Computed values

Calculations on UCuGa (space group P63/mmc) with TM yield an E_form of -0.12 eV per atom.
With DFT-r2SCAN, we obtain for Ba₂LiGe₃ (space group Fddd, no. 70) an E_form of -0.67 eV per atom.
With DFT-PBEsol, we obtain for Ga₂Ni₄ZrLa (space group P-6m2, no. 187) an E_form of -0.53 eV per atom.
With WC, we obtain for Ga₃AlAs₂Sb₂ (space group C2, no. 5) (remark: doubtful: it includes the strain energy of another functional's geometry) an E_form of -0.23 eV per atom.
With DFT-HSE06, we obtain for In2Ga2PSb3 (space group P3m1) an E_form of -0.23 eV per atom.
With DFT-r2SCAN, we obtain for Mo2CrSi (space group P42/mmc) an E_form of -0.23 eV per atom.
With r²SCAN-L, we obtain for Zr3SSe3Te2 (space group P3m1) (remark: doubtful: it includes the strain energy of another functional's geometry) an E_form of -1.37 eV per atom.
Calculations on KUSe4 (space group C2/m) with r²SCAN+rVV10 yield an E_form of -1.19 eV per atom.